First-principles data

Crystal	Symmetry	Functional	Result
monoclinic Fe4Ba3Li2As6	#12	DFT-r2SCAN	volume 23.8 A^3/atom
Cu2Se3S	Pm	DFT-r2SCAN	ρλ figure of merit along the worst transport axis 17.0 ×10⁻¹⁶ Ω m²
cubic Cu2LiSi	#225	DFT-r2SCAN	stiffness matrix element C11 155 GPa; stiffness matrix element C12 98.2 GPa; stiffness matrix element C44 107 GPa
monoclinic Zn2Sr2AsP2	#12	DFT-r2SCAN	energy above the ground-state hull 13 meV per atom; E_coh 3.27 eV/atom; density ρ 4.64 g cm⁻³
MgTa2Rh3	P4/mmm	DFT-r2SCAN	Bader volume averaged over Mg sites 5.3 Å3; Bader volume averaged over Ta sites 13.5 Å3; Bader volume averaged over Rh sites 20.2 Å3
orthorhombic Ga5Rh6	#71	DFT-r2SCAN	Fermi-level DOS projected onto Rh 4d orbitals (per eV per Rh atom) 0.39; Fermi-level DOS projected onto Ga 4s orbitals (per eV per Ga atom) 0.019; Fermi-level DOS projected onto Ga 4p orbitals (per eV per Ga atom) 0.12
TlCeP2S6	P21/c	DFT-r2SCAN	stiffness matrix element C46 -6.3 GPa
monoclinic C10H15NO	#4	r2SCAN+rVV10	G 6.3 GPa; Young's modulus E 16.2 GPa; Poisson ratio 0.29; density ρ 1.28 g cm⁻³; bulk modulus 11.4 GPa; universal anisotropy factor AU 3.6